SrMg2BiSb (space group P3m1); r2SCAN with spin–orbit coupling (remark: The undoped crystal's own electrons and holes change the coefficient by 10 μV/K or more up to 10¹⁸ per cm³ at 900 K, and the second set's often at heavier doping and lower temperature too. Those values hang on the gap, and on giving electrons and holes the same relaxation time. r2SCAN usually makes a gap too narrow. HSE06 gives these bands a gap of 0.86 eV); undoped Seebeck coefficient (600 K) -104 μV/K; undoped Seebeck coefficient (900 K) -106 μV/K
monoclinic Cu$_{2}$HfS$_{3}$ (space group P2$_{1}$/m); r2SCAN with spin–orbit coupling (remark: The undoped crystal's own electrons and holes change the coefficient by 10 μV/K or more up to 10¹⁸ per cm³ at 600 K and up to 10¹⁹ at 900 K, and the second set's often at heavier doping and lower temperature too. Those values hang on the gap, and on giving electrons and holes the same relaxation time. r2SCAN usually makes a gap too narrow); undoped Seebeck coefficient (best conducting, 600 K) -78 μV/K; undoped Seebeck coefficient (best conducting, 900 K) -115 μV/K; undoped Seebeck coefficient (second, 600 K) 408 μV/K; undoped Seebeck coefficient (second, 900 K) 313 μV/K; undoped Seebeck coefficient (third, 600 K) 543 μV/K; undoped Seebeck coefficient (third, 900 K) 502 μV/K
monoclinic Cu$_{3}$AsSe$_{3}$S (space group Cm); r2SCAN with spin–orbit coupling (remark: The undoped crystal's own electrons and holes change the coefficient by 10 μV/K or more up to 10²¹ per cm³ at 300 K, up to 10²¹ at 600 K and up to 10²¹ at 900 K, and the second set's often at heavier doping and lower temperature too. Those values hang on the overlap, and on giving electrons and holes the same relaxation time. r2SCAN can close a real gap. HSE06 gives these bands no gap); undoped Seebeck coefficient (best conducting, 300 K) 21 μV/K; undoped Seebeck coefficient (best conducting, 600 K) 32 μV/K; undoped Seebeck coefficient (best conducting, 900 K) 37 μV/K; undoped Seebeck coefficient (second, 300 K) 16 μV/K; undoped Seebeck coefficient (second, 600 K) 21 μV/K; undoped Seebeck coefficient (second, 900 K) 25 μV/K
tetragonal Hf$_{3}$Ir$_{5}$B$_{2}$ (space group P4/mbm); HSE06 with spin–orbit coupling; undoped Seebeck coefficient (300 K) 0 μV/K; undoped Seebeck coefficient (600 K) 0 μV/K; undoped Seebeck coefficient (900 K) -2 μV/K